Calculated properties

We ran r2SCAN with HSE06 band edges on a fluorine dopant on an oxygen site in Sr3MgPtO6 [R-3c, #167] and found that its unpaired electron count at charge +1 is 0.00, its unpaired electron count at charge 0 is 1 and its unpaired electron count at charge -1 is 0.00.

We ran r2SCAN+rVV10 with HSE06 band edges on an aluminum dopant on a tin site in K3Na2SnP3 [Cmce, #64] (remark: further charges may be stable) and found that its unpaired electron count at charge +1 is 0.00, its unpaired electron count at charge 0 is 1 and its unpaired electron count at charge -1 is 0.00.

When a tin-on-magnesium antisite in Cu2MgSnTe4 [I-42m, #121] is calculated with r2SCAN+rVV10 with HSE06 band edges (remark: further charges may be stable), the unpaired electron count at charge +2 is 0.00, the unpaired electron count at charge +1 is 1 and the unpaired electron count at charge 0 is 0.00.

We ran r2SCAN with HSE06 band edges on Ti vacancy in Ca4TiN4 [P-1] and found that its unpaired electron count at charge +4 is 0.00, its unpaired electron count at charge +3 is 1, its unpaired electron count at charge +2 is 0.00, its unpaired electron count at charge +1 is 1, its unpaired electron count at charge 0 is 0.00 and its unpaired electron count at charge -1 is 1.

When a barium dopant on a potassium site in potassium beryllium phosphate [Pna2_1, #33] is calculated with r2SCAN with HSE06 band edges (remark: further charges may be stable), the unpaired electron count at charge +1 is 0.00 and the unpaired electron count at charge 0 is 1.

When a missing silicon atom in Cu2MgSiTe3S [Cm, #8] is calculated with r2SCAN+rVV10 with HSE06 band edges, the unpaired electron count at charge +2 is 0.00, the unpaired electron count at charge -1 is 1 and the unpaired electron count at charge -3 is 1.

When Mg on In's site in Li4InAsO6 [C2] is calculated with r2SCAN with HSE06 band edges (remark: further charges may be stable), the unpaired electron count at charge 0 is 1 and the unpaired electron count at charge -1 is 0.00.

We ran r2SCAN+rVV10 with HSE06 band edges on a missing zinc atom in CsTmZnTe3 [Cmcm, #63] (remark: further charges may be stable) and found that its unpaired electron count at charge -1 is 1 and its unpaired electron count at charge -2 is 0.00.